Calculated properties

r2SCAN+rVV10 gives C7H7CuINO2 in P21/c a ΔHf of -0.3 eV atom⁻¹.